Simulation summary

Formula & Symmetry & Functional & Conventional cell volume [Å³] & Number of atoms in the cell & Volume per atom [Å³] \\
\hline
TaTeSe & P$\bar{3}$m1 & r²SCAN+D4 & 152.8 & 6 & 25.47 \\